Simulation summary

Ni5Pd (space group P-3m1); r2SCAN+rVV10 (remark: another spin order may be lower); total magnetization: 4.09 μB per formula unit
ZrSi2 (space group Cmcm); DFT (PBE); total magnetization: 0.00 μB per formula unit
KAgBiCl5 (space group C2/c); HSEsol; total magnetization: 0.00 μB per formula unit
Ni6MnCr (space group P4/mmm); DFT-LDA; total magnetization: 5.58 μB per formula unit
CrYSiO5 (space group C2/c); DFT (r2SCAN); total magnetization: 0.00 μB per formula unit
TiMn2Se4 (space group Cm); hybrid DFT (HSE06) (remark: other calculations of this phase find no net moment); total magnetization: 10.00 μB per formula unit
AuSr2P (space group Fm-3m); DFT (r2SCAN); total magnetization: 0.00 μB per formula unit
V2SiO4 (space group Pnma); r2SCAN+U; total magnetization: 0.00 μB per formula unit
Cs2TeSe4 (space group Cmcm); DFT (r2SCAN); total magnetization: 0.00 μB per formula unit
CrBiOS2 (space group Pnma); DFT (PBE); total magnetization: 0.00 μB per formula unit
AlSbSe3 (space group Cmc2_1); HSE06+D3; total magnetization: 0.00 μB per formula unit
Fe3HoB2 (space group P6/mmm); HISS (remark: doubtful: a reported test of magnetic order or of stability may not show what is said of it; other calculations of this phase find no net moment); total magnetization: 9.87 μB per formula unit
V3Fe2Ru2 (space group R-3m); DFT (r2SCAN); total magnetization: 2.96 μB per formula unit
NiPrGe (space group I4_1md); DFT (r2SCAN) (remark: 4f moments left out); total magnetization: 0.00 μB per formula unit
MoPF (space group P-6m2); rVV10; total magnetization: 0.31 μB per formula unit
UFeSr2O6 (space group P2_1/c); r2SCAN+U; total magnetization: 0.00 μB per formula unit
Co3NiRu (space group I4mm); DFT (PBEsol) (remark: another spin order may be lower); total magnetization: 6.42 μB per formula unit
RbGdS2 (space group P63/mmc); DFT (PBEsol) (remark: another spin order may be lower); total magnetization: 7.00 μB per formula unit
Ga3Cu2Mn4 (space group P-6m2); DFT (r2SCAN); total magnetization: 0.00 μB per formula unit
Ca2Hf3Ta2O13 (space group P1); DFT (r2SCAN); total magnetization: 0.00 μB per formula unit
Nb2O4IBr (space group Pm); r2SCAN+rVV10; total magnetization: 0.00 μB per formula unit
CeAlCO (space group R-3m); DFT (r2SCAN); total magnetization: 0.05 μB per formula unit
ZnCdSe2 (space group P-4m2); DFT (r2SCAN); total magnetization: 0.00 μB per formula unit
YO (space group P-3m1); DFT (r2SCAN); total magnetization: 0.00 μB per formula unit